r2SCAN run on tetragonal VN in I4_1md, calculated at 300 K finished: median free path (heat carriers) = 98 nm, median speed (heat carriers) = 6.0 km/s, median lifetime (heat carriers) = 18 ps
r2SCAN run on rhombohedral Ti5Al2C3 in R-3m, calculated at 600 K finished: median free path (heat carriers) = 18 nm, median speed (heat carriers) = 3.4 km/s, median lifetime (heat carriers) = 5.1 ps
r2SCAN run on monoclinic BaIn2Si3O10 in P2_1/m, calculated at 300 K finished: median free path (heat carriers) = 42 nm, median speed (heat carriers) = 2.8 km/s, median lifetime (heat carriers) = 13 ps
r2SCAN+rVV10 run on trigonal Gd2TeS2 in P-3m1, calculated at 600 K finished: median free path (heat carriers) = 11 nm, median speed (heat carriers) = 1.9 km/s, median lifetime (heat carriers) = 5.9 ps
r2SCAN run on orthorhombic AuF4 in Fdd2, calculated at 300 K finished: median free path (heat carriers) = 10 nm, median speed (heat carriers) = 1.4 km/s, median lifetime (heat carriers) = 6.6 ps
r2SCAN run on tetragonal KCuO in I4/mmm, calculated at 300 K finished: median free path (heat carriers) = 19 nm, median speed (heat carriers) = 1.8 km/s, median lifetime (heat carriers) = 8.4 ps
r2SCAN+U run on trigonal Cu2FeAlO4 in P-3m1, calculated at 300 K finished: median free path (heat carriers) = 110 nm, median speed (heat carriers) = 4.0 km/s, median lifetime (heat carriers) = 25 ps
r2SCAN run on polar orthorhombic HfO2 in Pca2_1, calculated at 300 K finished: median free path (heat carriers) = 45 nm, median speed (heat carriers) = 3.0 km/s, median lifetime (heat carriers) = 13 ps
r2SCAN run on monoclinic MgRuO4 in P2_1/c, calculated at 600 K finished: median free path (heat carriers) = 6.5 nm, median speed (heat carriers) = 3.9 km/s, median lifetime (heat carriers) = 1.6 ps
r2SCAN+U run on orthorhombic MnSO4 in Pmn2_1, calculated at 300 K finished: median free path (heat carriers) = 13 nm, median speed (heat carriers) = 2.8 km/s, median lifetime (heat carriers) = 4.7 ps
r2SCAN run on trigonal Th2PON in P3m1, calculated at 600 K finished: median free path (heat carriers) = 38 nm, median speed (heat carriers) = 2.6 km/s, median lifetime (heat carriers) = 15 ps
r2SCAN run on Sr2Mg17 in P63/mmc, at 300 K finished: median free path (heat carriers) = 27 nm, median speed (heat carriers) = 3.1 km/s, median lifetime (heat carriers) = 7.8 ps
r2SCAN+rVV10 run on tetragonal CuInGa4Te8 in P-42m, calculated at 600 K finished: median free path (heat carriers) = 32 nm, median speed (heat carriers) = 1.6 km/s, median lifetime (heat carriers) = 18 ps
r2SCAN+rVV10 run on tetragonal ordered Cd0.5Zn0.5Se in I-42d, calculated at 300 K finished: median free path (heat carriers) = 140 nm, median speed (heat carriers) = 2.0 km/s, median lifetime (heat carriers) = 72 ps
r2SCAN+rVV10 run on trigonal Pd3V2S8 in P-3m1, calculated at 600 K finished: median free path (heat carriers) = 21 nm, median speed (heat carriers) = 1.6 km/s, median lifetime (heat carriers) = 11 ps
r2SCAN+U run on hexagonal CoAuO2 in P6_3/mmc, calculated at 300 K finished: median free path (heat carriers) = 99 nm, median speed (heat carriers) = 3.9 km/s, median lifetime (heat carriers) = 23 ps
r2SCAN run on tetragonal Th2N2Te in I4/mmm, calculated at 600 K finished: median free path (heat carriers) = 7.4 nm, median speed (heat carriers) = 2.3 km/s, median lifetime (heat carriers) = 4.5 ps
r2SCAN+rVV10 run on AgInSiSe4 in I-4, at 300 K finished: median free path (heat carriers) = 72 nm, median speed (heat carriers) = 1.8 km/s, median lifetime (heat carriers) = 38 ps
r2SCAN+rVV10 run on vacancy-ordered double perovskite Cs2PtCl6 in Fm-3m, calculated at 300 K finished: median free path (heat carriers) = 14 nm, median speed (heat carriers) = 1.4 km/s, median lifetime (heat carriers) = 8.7 ps
r2SCAN+U run on rhombohedral CoGa2TiO6 in R3, calculated at 600 K finished: median free path (heat carriers) = 16 nm, median speed (heat carriers) = 3.8 km/s, median lifetime (heat carriers) = 3.6 ps
r2SCAN run on CuMnAsS4 in Imma, at 300 K finished: median free path (heat carriers) = 40 nm, median speed (heat carriers) = 2.7 km/s, median lifetime (heat carriers) = 13 ps
r2SCAN+rVV10 run on rhombohedral Bi3ScS6 in R-3, calculated at 300 K finished: median free path (heat carriers) = 41 nm, median speed (heat carriers) = 1.7 km/s, median lifetime (heat carriers) = 17 ps
r2SCAN+rVV10 run on orthorhombic SrCaMgAsP in Cmc2_1, calculated at 600 K finished: median free path (heat carriers) = 16 nm, median speed (heat carriers) = 2.8 km/s, median lifetime (heat carriers) = 4.7 ps
r2SCAN run on trigonal Yb2O2S in P-3m1, calculated at 600 K finished: median free path (heat carriers) = 31 nm, median speed (heat carriers) = 2.3 km/s, median lifetime (heat carriers) = 13 ps